Formula	Symmetry	System	Functional	Remark	Result
AcInIO6	P312	-	r2SCAN	-	plasma frequency 0.47 eV; rms Fermi velocity 1.40 ×10⁵ m/s; resistivity times mean free path 424 ×10⁻¹⁶ Ω m²; lowest plasma frequency 0.45 eV; highest plasma frequency 0.51 eV; resistivity times mean free path along best axis 336 ×10⁻¹⁶ Ω m²
Er3Co2Zn	P4/mmm	-	PET-OMat-S (machine-learned potential)	-	shear modulus (Hill average) 33.14 GPa; Young's modulus (Hill average) 86.43 GPa; elastic constant C11 128.8 GPa; elastic constant C12 53.06 GPa; elastic constant C13 54.86 GPa; elastic constant C33 88.89 GPa
Ti₃MnB₄	Pmmm	-	r2SCAN	-	plasma frequency 3.25 eV; rms Fermi velocity 3.93 ×10⁵ m/s; resistivity times mean free path 20.3 ×10⁻¹⁶ Ω m²; lowest plasma frequency 2.41 eV; highest plasma frequency 3.98 eV; resistivity times mean free path along best axis 14.2 ×10⁻¹⁶ Ω m²
Rb₂EuF₆	P-3m1	-	r2SCAN shifted to the HSE06 gap	-	computed onset above band gap 0.22 eV; onset of direct absorption at 10 per μm 2.69 eV; direct absorption at 589 nm 0.74 per μm; efficiency of an ideal solar cell 0.5 μm thick by direct absorption 16.9 %
Ba₃Pt₂Ag₄	C2/m	-	r2SCAN	-	states at Fermi level with spin-orbit coupling 0.33 per eV per atom
LaSc2Ga3	P4/mmm	+1.6% biaxial strain in the (001) plane	PBEsol	-	lowest optical phonon at the zone centre (negative if imaginary) 76.42 cm⁻¹
V₃Rh₃Ir₂	Immm	-	r2SCAN	-	reflectance (450 nm) 68 %; reflectance (550 nm) 67 %; reflectance (633 nm) 67 %; reflectance (650 nm) 67 %
NaMgF₃	Pnma	-	r2SCAN + spin-orbit coupling	-	r2SCAN gap with the coupling 8.04 eV
FeAlGe	P4/nmm	-	PET-OMat-S (machine-learned potential)	without LO-TO splitting	highest zone-center phonon 345 cm⁻¹
Eu(TeO₃)Br	Pnma	-	r2SCAN	-	energy above hull 0.0 meV/atom; cohesive energy 4.32 eV/atom; density 5.31 g/cm³; formation energy with spin-orbit coupling -1.941 eV/atom
BaMnSi₂S₆	C2/c	temperature: 300 K	r2SCAN	-	lattice thermal conductivity 1.4 W/(m K); isotopically pure lattice thermal conductivity 1.4 W/(m K); lattice thermal conductivity in 100 nm grains 1.1 W/(m K); lattice thermal diffusivity 0.86 mm²/s; isochoric heat capacity 1.59 MJ/(m³ K); heat capacity weighted anharmonic linewidth percent of frequency 3.2
Ba5Al4Bi5	P4nc	-	r2SCAN+rVV10	-	volume 35 Å³ per atom